Computed values

BaGa4O7 in C2/c, N(O) (site 3 of 4), 1 in 14
functional: DFT (PBEsol)
remark: doubtful
theoretical max. energy gap near EF: 1.535 eV

TiCu3O4 in P2/m, neutral V(Cu) (site 3 of 3), 32-atom cell
functional: HSE06 hybrid DFT
remark: doubtful: the run may have ended in a false, metastable or unconverged electronic or spin state
theoretical max. energy gap near EF: 0.639 eV
theoretical HOMO-LUMO energy gap ΔEHL: 0.000 eV
measured: undoped TiCu3O4 (phase not stated): optical gap 2.15 eV (powder, Tauc plot with exponent 1/2, UV-Vis DRS Tauc plot)